cubic Zn$_2$Ti$_3$O$_8$ (P4$_3$32), $\mathrm{v_{O}}$, 24e Wyckoff site, (x, y, z) = (0.11, 0.14, 0.39) by hybrid DFT (HSE06) (remark: further charges may be stable) => trap level E$_t$ − E$_v$ (+2/0) 3.59 eV, trap depth E$_c$ − E$_t$ (+2/0) 0.83 eV
a-Zr$_2$Al$_2$O$_7$, $\mathrm{Ti_{Zr}}$, average over sites by DFT (r2SCAN) (remark: the same calculation in HSE06 failed its lab check; a learned potential made the glass) => trap level E$_t$ − E$_v$ (+1/0) 0.09 eV, trap level E$_t$ − E$_v$ (0/-1) 3.11 eV, trap level E$_t$ − E$_v$ (-1/-2) 4.08 eV
orthorhombic MgSiAsP (I2$_1$2$_1$2$_1$), $\mathrm{Nb_{Si}}$ by DD-RSH-CAM => trap level E$_t$ − E$_v$ (+1/0) 0.80 eV, trap depth E$_c$ − E$_t$ (+1/0) 1.23 eV, trap level E$_t$ − E$_v$ (0/-1) 1.73 eV, trap depth E$_c$ − E$_t$ (0/-1) 0.30 eV
BiInS3 (Pnma), S vacancy, site 4c at 0.5 0.25 0.12 by r2SCAN+rVV10 with HSE06 band edges (remark: further charges may be stable) => trap level E$_t$ − E$_v$ (+2/0) 1.78 eV, trap depth E$_c$ − E$_t$ (+2/0) 0.39 eV
a-Al$_2$SiO$_5$, $\mathrm{Zn_{Al}}$, average over sites by DFT (r2SCAN) (remark: the same calculation in HSE06 failed its lab check; a learned potential made the glass) => trap level E$_t$ − E$_v$ (0/-1) 0.37 eV
orthorhombic SrCaSn (Pnma), $\mathrm{H_{i}}$ by r2SCAN with HSE06 band edges (remark: further charges may be stable) => trap level E$_t$ − E$_v$ (+1/-1) 0.08 eV, trap depth E$_c$ − E$_t$ (+1/-1) 0.59 eV
3R-MoS$_2$, $\mathrm{Mo_{i}}$ by DD-RSH-CAM => trap level E$_t$ − E$_v$ (+2/+1) 0.46 eV, trap depth E$_c$ − E$_t$ (+2/+1) 0.88 eV, trap level E$_t$ − E$_v$ (+1/0) 1.19 eV, trap depth E$_c$ − E$_t$ (+1/0) 0.15 eV
K5Y2Si4O13F (P21/m), P on Si's site, site 2e at 0.21 0.25 0.08 by DD-RSH-CAM => trap level E$_t$ − E$_v$ (+1/-1) 6.76 eV, trap depth E$_c$ − E$_t$ (+1/-1) 1.88 eV
monoclinic BiS$_2$ (C2/m), $\mathrm{Se_{S}}$, crystallographic site 4i, (x, y, z) = (0.46, 0, 0.05) by r2SCAN+rVV10 with HSE06 band edges (remark: further charges may be stable) => trap level E$_t$ − E$_v$ (+2/0) 0.17 eV, trap depth E$_c$ − E$_t$ (+2/0) 1.52 eV, trap level E$_t$ − E$_v$ (0/-2) 1.39 eV, trap depth E$_c$ − E$_t$ (0/-2) 0.31 eV
orthorhombic Ba$_2$MgBi$_2$ (Cmc2$_1$), $\mathrm{C_{Bi}}$, at (0, 0.17, 0.73), Wyckoff 4a by hybrid DFT (HSE06) => trap level E$_t$ − E$_v$ (0/-1) 0.47 eV, trap depth E$_c$ − E$_t$ (0/-1) 0.48 eV
beta-Si3N4 (P63/m), B on Si's site next to interstitial O by DFT (r2SCAN) (remark: B_Si–O_i(0) can rearrange into a lower defect; B_Si–O_i can rearrange into a lower defect) => trap level E$_t$ − E$_v$ (0/-1) 0.58 eV
triclinic Ag$_{10}$Si$_4$O$_{13}$ (P-1), $\mathrm{As_{Si}}$, crystallographic site 2i, (x, y, z) = (0.07, 0.97, 0.25) by r2SCAN with HSE06 band edges => trap level E$_t$ − E$_v$ (+1/0) 1.58 eV, trap depth E$_c$ − E$_t$ (+1/0) 0.05 eV
c-BAs, $\mathrm{v_{B}}$-$\mathrm{Si_{As}}$ complex by hybrid DFT (HSE06) => trap level E$_t$ − E$_v$ (0/-1) 0.65 eV, trap depth E$_c$ − E$_t$ (0/-1) 1.17 eV, trap level E$_t$ − E$_v$ (-1/-2) 1.02 eV, trap depth E$_c$ − E$_t$ (-1/-2) 0.81 eV
wurtzite GaN (P63mc), vacancy of Ga next to interstitial F by hybrid DFT (HSE06) (remark: v_Ga–F_i can rearrange into a lower defect) => trap level E$_t$ − E$_v$ (-1/-2) 1.97 eV, trap depth E$_c$ − E$_t$ (-1/-2) 1.23 eV
monoclinic InSe, $\mathrm{P_{Se}}$ by r2SCAN+rVV10 with HSE06 band edges => trap level E$_t$ − E$_v$ (+1/-1) 0.23 eV, trap depth E$_c$ − E$_t$ (+1/-1) 1.34 eV
monoclinic Rb$_2$TbScTe$_4$ (P2/m), $\mathrm{F_{Te}}$, Wyckoff site 2m, x = 0.24, y = 0, z = 0.7 by hybrid DFT (HSE06) (remark: 4f levels left out) => trap level E$_t$ − E$_v$ (+1/0) 1.66 eV, trap depth E$_c$ − E$_t$ (+1/0) 0.05 eV
rhombohedral Mg$_2$P$_2$Se$_6$ (R-3), $\mathrm{H_{i}}$ by hybrid DFT (HSE06) => trap level E$_t$ − E$_v$ (+1/-1) 1.39 eV, trap depth E$_c$ − E$_t$ (+1/-1) 1.62 eV
MgCuP (Pnma), Al on Mg's site by r2SCAN with HSE06 band edges (remark: further charges may be stable) => trap level E$_t$ − E$_v$ (+1/0) 0.48 eV, trap depth E$_c$ − E$_t$ (+1/0) 0.01 eV
low-temperature monoclinic BiPO$_4$, $\mathrm{Fe_{Bi}}$ by r2SCAN with HSE06 band edges => trap level E$_t$ − E$_v$ (-1/-2) 5.08 eV
Ba4In2Te2Se5 (P4/mbm), Sn on In's site by DD-RSH-CAM => trap level E$_t$ − E$_v$ (+1/0) 1.80 eV, trap depth E$_c$ − E$_t$ (+1/0) 1.28 eV, trap level E$_t$ − E$_v$ (0/-1) 1.96 eV, trap depth E$_c$ − E$_t$ (0/-1) 1.12 eV
CdSe (P63mc), Gd on Cd's site, site 2a at 0 0 0 by r2SCAN+rVV10 with HSE06 band edges (remark: further charges may be stable; 4f levels left out) => trap level E$_t$ − E$_v$ (+1/0) 1.54 eV, trap depth E$_c$ − E$_t$ (+1/0) 0.02 eV
tetragonal ordered Hg$_{0.5}$Zn$_{0.5}$Te (P-4m2), $\mathrm{N_{Te}}$ by r2SCAN+rVV10 with HSE06 band edges => trap level E$_t$ − E$_v$ (0/-1) 0.02 eV, trap depth E$_c$ − E$_t$ (0/-1) 0.95 eV
triclinic ScPSe$_3$S (P-1), $\mathrm{Zr_{Sc}}$ by r2SCAN+rVV10 with HSE06 band edges (remark: further charges may be stable) => trap level E$_t$ − E$_v$ (+1/0) 1.42 eV, trap depth E$_c$ − E$_t$ (+1/0) 0.58 eV
orthorhombic CsYCdSe$_3$ (Cmcm), $\mathrm{v_{Cs}}$ by r2SCAN+rVV10 with HSE06 band edges (remark: further charges may be stable) => trap level E$_t$ − E$_v$ (0/-1) 0.48 eV, trap depth E$_c$ − E$_t$ (0/-1) 2.66 eV
cubic CaF$_2$, $\mathrm{H_{i}}$-$\mathrm{v_{Ca}}$ complex by hybrid DFT (HSE06) (remark: the host may rearrange around v_Ca–H_i(+1)) => trap level E$_t$ − E$_v$ (+1/0) 1.17 eV, trap depth E$_c$ − E$_t$ (+1/0) 8.28 eV
Lu2ZrO5 (Cmcm), interstitial H by DD-RSH-CAM (remark: further charges may be stable) => trap level E$_t$ − E$_v$ (+1/-1) 5.30 eV, trap depth E$_c$ − E$_t$ (+1/-1) 2.06 eV
beta-Ga$_2$O$_3$ (C2/m), $\mathrm{Ir_{Ga}}$, crystallographic site 4i, (x, y, z) = (0.34, 0, 0.19) by hybrid DFT (HSE06) => trap level E$_t$ − E$_v$ (+2/+1) 0.92 eV, trap depth E$_c$ − E$_t$ (+2/+1) 3.29 eV, trap level E$_t$ − E$_v$ (+1/0) 2.22 eV, trap depth E$_c$ − E$_t$ (+1/0) 1.99 eV [observed: Ga2O3 (C2/m): defect level below the conduction band 2.25 eV (single crystal, for Ir, deep donor, Ir3+/Ir4+, Ga(II) site, optical threshold, photoinduced IR absorption)]
wurtzite-stannite Cu2HgGeS4 (Pmn21), Ho on Hg's site by r2SCAN with HSE06 band edges (remark: 4f levels left out) => trap level E$_t$ − E$_v$ (+1/0) 1.18 eV, trap depth E$_c$ − E$_t$ (+1/0) 0.01 eV
HfSnSi2O7 (C2), Nb on Hf's site by r2SCAN with HSE06 band edges => trap level E$_t$ − E$_v$ (-2/-3) 3.43 eV, trap depth E$_c$ − E$_t$ (-2/-3) 0.73 eV
BaB2Se4 (Cccm), Br on Se's site, site 8l at 0.25 0.89 0 by hybrid DFT (HSE06) => trap level E$_t$ − E$_v$ (+1/0) 2.14 eV, trap depth E$_c$ − E$_t$ (+1/0) 0.40 eV
cryolite-type Na$_3$ScF$_6$, $\mathrm{Sc_{i}}$ by hybrid DFT (HSE06) => trap level E$_t$ − E$_v$ (+1/0) 8.07 eV, trap depth E$_c$ − E$_t$ (+1/0) 1.26 eV
stannite Cu$_2$HgSiTe$_4$ (I-42m), $\mathrm{Cu_{Hg}}$ by hybrid DFT (HSE06) => trap level E$_t$ − E$_v$ (0/-1) 0.02 eV, trap depth E$_c$ − E$_t$ (0/-1) 0.82 eV